{"formula": "hexagonal rubidium magnesium chloride (RbMgCl3)", "sg": "No. 194", "xc": "r2SCAN+rVV10", "constant-volume heat capacity at 50 K [J/(mol K)]": 48.0, "constant-volume heat capacity at 100 K [J/(mol K)]": 83.5, "constant-volume heat capacity at 200 K [J/(mol K)]": 110.0, "constant-volume heat capacity at 298 K [J/(mol K)]": 117.5, "constant-volume heat capacity at 600 K [J/(mol K)]": 123.0, "constant-volume heat capacity at 1000 K [J/(mol K)]": 124.0}